Ba₂Cu₂TeSe₂ (space group P-1, no. 2) / DFT-HSE06 (remark: doubtful: a reported test of magnetic order or of stability may not show what is said of it) / computed bandgap: 1.30 eV